Simulation summary

r2SCAN predicts that MnPdSi (space group Pnma, No. 62) has a net magnetic moment of 3.26 μB/formula unit.
PBEsol predicts that LiVP₃O₁₀H (space group C2, No. 5) (remark: another spin order may be lower) has a magnetic moment per formula unit of 2.00 μB.
PBEsol gives Pb₈Te₇I₂ (space group Cm, No. 8) a total spin moment of 0.00 μB per formula unit.
WC gives CrGa (space group Cmcm, No. 63) (remark: another spin order may be lower) a total spin moment per formula unit of 0.80 μB.
HSE06 predicts that KAgO (space group I4/mmm, No. 139) has a total magnetic moment per formula unit of 0.00 μB.
r2SCAN gives AgAl5S8 (space group F-43m) a magnetic moment per formula unit of 0.00 μB.
r2SCAN+rVV10 gives Sb₃Te₅ (space group I4/mmm, No. 139) a net moment per formula unit of 0.00 μB.
r2SCAN predicts that FeAsSiO (space group P4mm) (remark: not the ground state) has a total moment μ_tot of 0.00 μB per formula unit.
r2SCAN+rVV10 gives BiMgAsTe4 (space group P21/m) a net magnetic moment of 0.00 μB per formula unit.
PBEsol gives MnCo₅Zn₂ (space group I4/mmm, No. 139) (remark: other calculations of this phase find no net moment) a magnetic moment of 8.98 μB per formula unit.
r2SCAN+rVV10 gives TiPt₃Sb₅ (space group P1, No. 1) a magnetic moment of 0.00 μB per formula unit.
revPBE+D3 gives CeCu2Si2 (space group I4/mmm) a net magnetic moment of 0.00 μB/formula unit.
r2SCAN gives RbY₃F₁₀ (space group Fm3̄m, No. 225) a net moment per formula unit of 0.00 μB.
r2SCAN gives FeCoPd₂ (space group I4/mmm, No. 139) a magnetic moment of 5.9 μB/formula unit.
PBEsol predicts that CrNi2Al (space group Fm-3m) (remark: another spin order may be lower) has a total magnetic moment of 3.08 μB per formula unit.
HSEsol predicts that KRuPb2O6 (space group P21/c) (remark: another spin order may be lower) has a total spin moment of 1.41 μB per formula unit.
PBE+U predicts that CsSrVO4 (space group P212121) has a net moment per formula unit of 0.00 μB.
r2SCAN predicts that Nb₅Si₃B (space group P6₃/mcm, No. 193) has a total spin moment per formula unit of 0.00 μB.
r2SCAN predicts that La₅LuIn₂ (space group I4/mmm, No. 139) has a magnetic moment of 0.00 μB/formula unit.
vdW-DF-cx predicts that mullite-type BiMn₂O₅ (remark: in its own antiferromagnetic order) has a magnetic moment per formula unit of 0.00 μB.
r2SCAN predicts that Ir₄Cu₂B₃ (space group Immm, No. 71) has a total spin moment of 0.00 μB per formula unit.
r2SCAN gives Y₇Pd₂Zn (space group P4/mbm, No. 127) a net moment of 1.28 μB/formula unit.
r2SCAN+U gives Na₅Li₄Ti₅O₁₄ (space group P1, No. 1) a total magnetic moment per formula unit of 1.00 μB.
r2SCAN+U predicts that Ba₂MnNbO₆ (space group C2/c, No. 15) has a total spin moment of 0.00 μB per formula unit.
r2SCAN predicts that D022 TaPt₃ (space group I4/mmm, No. 139) has a total spin moment per formula unit of 0.00 μB.
r2SCAN+rVV10 gives CoFeO2(OH)2 (space group Pm) a magnetic moment per formula unit of 0.00 μB.
r2SCAN gives Mn₂Cu₃Ge₃ (space group P6₃/mcm, No. 193) a net magnetic moment of 0.00 μB per formula unit.
r2SCAN+rVV10 predicts that CsAgI₂ (space group I4̄m2, No. 119) has a total spin moment of 0.00 μB per formula unit.
r2SCAN+U predicts that Ni8InB15O32 (space group P1) has a magnetic moment of 0.00 μB/formula unit.
PBE gives LiLu₄Mn₃Sn₄ (space group Cm, No. 8) (remark: another spin order may be lower) a magnetic moment of 6.70 μB per formula unit.
HSE06 predicts that LiFeO2 (space group Fdd2) has a magnetic moment per formula unit of 0.00 μB.
PBEsol gives Ta₅VAg₂ (space group P4̄m2, No. 115) (remark: another spin order may be lower) a net moment m per formula unit of 1.64 μ_B.